First-principles data

Cl2O5Sb4 in P2_1/c, #14, electrons by HSE06+SOC => thermoelectric power at 300 K and a carrier density of 1e+18 cm⁻³ -513 μV/K, thermoelectric power at 300 K and a carrier density of 1e+19 cm⁻³ -319 μV/K, thermoelectric power at 300 K and a carrier density of 1e+20 cm⁻³ -150 μV/K, thermoelectric power at 300 K and a carrier density of 1e+21 cm⁻³ -50 μV/K
Br6NiSn in P-31c, #163 by r2SCAN+U+rVV10 => ΔH_f -0.7 eV/atom